When Si2GeSn (P3m1, #156) is calculated with r²SCAN, the volume of the conventional unit cell is 96.27 Å³, the number of formula units Z is 1 and the volume per atom is 24.07 Å³.
When La3YAu4Si4 (C2/m) is calculated with BEEF-vdW, the unit-cell volume (Z = 2) is 551.8 Å³.
When naquite (FeSi) is calculated with SevenNet-l3i5 (machine-learned potential), the volume of the unit cell is 88.12 Å³ and the number of atoms in the cell is 8.
We ran HISS on intermetallic LaTiIr2Ga (I-4m2, #119) and found that its cell volume is 190.8 Å³, its number of atoms in the cell is 10 and its volume per atom is 19.08 Å³.
We ran PET-MAD-S 1.6 (machine-learned potential) on intermetallic TiRh5 (Cmmm, #65) and found that its unit-cell volume is 167.5 Å³ and its number of atoms in the cell is 12.
When intermetallic Cs3Pb3Bi (R3c, #161) is calculated with r²SCAN, the cell volume (hexagonal axes) is 2200 Å³ and the number of formula units Z is 6.
We ran optB88-vdW on ReSTe (P-3m1, #164) and found that its conventional cell volume is 130.6 Å³ and its number of atoms in the cell is 6.
We ran PBEsol on SnSiO4 (P21, #4) and found that its volume of the conventional unit cell (12 atoms) is 176.3 Å³.
We ran HSEsol on Sr7HgSc16Se32 (P1) and found that its cell volume is 1490 Å³, its number of atoms in the cell is 56 and its volume per atom is 26.60 Å³.
We ran PBEsol on intermetallic Mn2Cd5Ga (Pbam, #55) and found that its cell volume is 281.7 Å³ and its number of atoms in the cell is 16.
When cadmium tantalum oxide (CdTa2O6) (Imm2, #44) is calculated with MACE-MPA-0 (machine-learned potential), the unit cell volume (18 atoms) is 238.9 Å³.
We ran r²SCAN on intermetallic MgPtAuIn (P4mm, #99) and found that its unit cell volume (4 atoms) is 70.44 Å³ and its volume per atom is 17.61 Å³.
We ran rev-vdW-DF2 on In4AsN3 (Pm-3m) and found that its volume of the conventional unit cell is 126.3 Å³ and its number of formula units Z is 1.
We ran r2SCAN+rVV10 on cadmium zinc aluminum oxide (CdZnAl4O8) (R3m, #160) and found that its volume of the conventional unit cell (hexagonal axes) is 420.5 Å³, its number of atoms in the cell is 42 and its volume per atom is 10.01 Å³.
We ran LDA on tantalum zirconium carbide (TaZrC2) (Pmmn, #59) and found that its unit cell volume (8 atoms) is 91.94 Å³ and its volume per atom is 11.49 Å³.
When B2 NiMn (Pm-3m) is calculated with PBEsol, the unit-cell volume is 23.63 Å³ and the number of formula units Z is 1.